DFT results

According to r²SCAN, rhombohedral LaAlH6 [R-3m] has an absolute value of eQV_zz/h at the aluminum nucleus of 6.93 MHz, a highest pure quadrupole resonance frequency of aluminum of 2.08 MHz, a principal component of the electric field gradient at the hydrogen site of 0.69 ×10²¹ V/m², a quadrupole asymmetry parameter for hydrogen of 0.67, an absolute value of eQV_zz/h at the hydrogen nucleus of 0.048 MHz and a highest pure quadrupole resonance frequency of hydrogen of 0.044 MHz.
According to r²SCAN+rVV10, orthorhombic CsLaHgTe3 [Cmcm] has an absolute value of eQV_zz/h at the lanthanum nucleus of 21.4 MHz and a highest pure quadrupole resonance frequency of lanthanum of 4.57 MHz.
According to r²SCAN, tetragonal BiGaCrO6 [P42nm] has an absolute value of eQV_zz/h at the gallium nucleus of 10.8 MHz, a highest pure quadrupole resonance frequency of gallium of 5.42 MHz, a principal component of the electric field gradient at the chromium site of -9.76 ×10²¹ V/m², a quadrupole asymmetry parameter for chromium of 0.40, an absolute value of eQV_zz/h at the chromium nucleus of 35.4 MHz and a highest pure quadrupole resonance frequency of chromium of 18.2 MHz.
At the r²SCAN level, trigonal NaLiZnS2 [P3m1] shows an absolute value of eQV_zz/h at the lithium nucleus of 0.135 MHz, a highest pure quadrupole resonance frequency of lithium of 0.068 MHz, a principal component of the electric field gradient at the zinc site of -3.08 ×10²¹ V/m², a quadrupole asymmetry parameter for zinc of 0.00, an absolute value of eQV_zz/h at the zinc nucleus of 9.10 MHz and a highest pure quadrupole resonance frequency of zinc of 2.73 MHz.
According to r²SCAN, monoclinic TiTa2VC4 [P2/m] has an absolute value of eQV_zz/h at the vanadium nucleus of 0.856 MHz and a highest pure quadrupole resonance frequency of vanadium of 0.182 MHz.
According to r²SCAN, tetragonal Nb4CoNi [I422] has an absolute value of eQV_zz/h at the cobalt nucleus of 16.0 MHz, a highest pure quadrupole resonance frequency of cobalt of 3.43 MHz, a principal component of the electric field gradient at the nickel site of 1.46 ×10²¹ V/m², a quadrupole asymmetry parameter for nickel of 0.00, an absolute value of eQV_zz/h at the nickel nucleus of 5.73 MHz and a highest pure quadrupole resonance frequency of nickel of 2.86 MHz.
At the r²SCAN+rVV10 level, triclinic C13H10FNO [P-1] shows an absolute value of eQV_zz/h at the nitrogen nucleus of 3.64 MHz, a highest pure quadrupole resonance frequency of nitrogen of 2.97 MHz, a principal component of the electric field gradient at the fluorine site of 27.2 ×10²¹ V/m² and a quadrupole asymmetry parameter for fluorine of 0.15.
According to r²SCAN, tetragonal La2CuZn4Ga3 [P-4m2] has an absolute value of eQV_zz/h at the copper nucleus of 1.95 MHz and a highest pure quadrupole resonance frequency of copper of 0.973 MHz.
At the r²SCAN level, orthorhombic CsHgZnF6 [Imma] shows an absolute value of eQV_zz/h at the zinc nucleus of 3.27 MHz and a highest pure quadrupole resonance frequency of zinc of 0.885 MHz.
According to r²SCAN, tetragonal TaPd6Cu [P4/mmm] has an absolute value of eQV_zz/h at the copper nucleus of 2.56 MHz and a highest pure quadrupole resonance frequency of copper of 1.28 MHz.
At the r²SCAN level, rhombohedral CaPd4AlSn2 [R-3m] shows an absolute value of eQV_zz/h at the aluminum nucleus of 4.10 MHz, a highest pure quadrupole resonance frequency of aluminum of 1.23 MHz, a principal component of the electric field gradient at the tin site of 8.66 ×10²¹ V/m² and a quadrupole asymmetry parameter for tin of 0.00.
At the r²SCAN level, Pd5In2Ga [Pbam] shows an absolute value of eQV_zz/h at the gallium nucleus of 25.1 MHz and a highest pure quadrupole resonance frequency of gallium of 12.8 MHz.
At the r²SCAN level, hexagonal La3BeAlS7 [P63] shows an absolute value of eQV_zz/h at the beryllium nucleus of 0.045 MHz, a highest pure quadrupole resonance frequency of beryllium of 0.023 MHz, a principal component of the electric field gradient at the aluminum site of -0.124 ×10²¹ V/m², a quadrupole asymmetry parameter for aluminum of 0.00, an absolute value of eQV_zz/h at the aluminum nucleus of 0.439 MHz and a highest pure quadrupole resonance frequency of aluminum of 0.132 MHz.
According to r²SCAN, orthorhombic V2RuGa [Immm] has an absolute value of eQV_zz/h at the ruthenium nucleus of 89.4 MHz, a highest pure quadrupole resonance frequency of ruthenium of 26.7 MHz, a principal component of the electric field gradient at the gallium site of 4.38 ×10²¹ V/m², a quadrupole asymmetry parameter for gallium of 0.75, an absolute value of eQV_zz/h at the gallium nucleus of 18.1 MHz and a highest pure quadrupole resonance frequency of gallium of 9.87 MHz.
At the r²SCAN level, tetragonal SrBeGeO4 [I-4] shows an absolute value of eQV_zz/h at the beryllium nucleus of 0.269 MHz, a highest pure quadrupole resonance frequency of beryllium of 0.134 MHz, a principal component of the electric field gradient at the germanium site of 1.27 ×10²¹ V/m², a quadrupole asymmetry parameter for germanium of 0.00, an absolute value of eQV_zz/h at the germanium nucleus of 6.02 MHz and a highest pure quadrupole resonance frequency of germanium of 1.00 MHz.
According to r²SCAN+U, monoclinic CuNiF4 [P21/c] has an absolute value of eQV_zz/h at the nickel nucleus of 2.91 MHz and a highest pure quadrupole resonance frequency of nickel of 1.53 MHz.